Computed values

When Cu$_6$STe$_5$ (space group Pmm2, orthorhombic) is calculated with PBE+D3(BJ), the volume of the unit cell (12 atoms) is 245.2 Å³. We ran r²SCAN on Si$_2$TiZr (space group Amm2, orthorhombic) and found that its volume of the unit cell is 130.4 Å³, its number of formula units Z is 2 and its volume per atom is 16.30 Å³. We ran EAM (force field) on Co$_3$Ti (space group I4/mmm, tetragonal) and found that its volume of the unit cell (Z = 4) is 202.0 Å³ and its volume per atom is 12.62 Å³. We ran r2SCAN+SOC on Cu6SnWSe4S4 (space group Imm2) and found that its volume of the unit cell is 674.0 Å³, its number of formula units Z is 2 and its volume per atom is 21.06 Å³.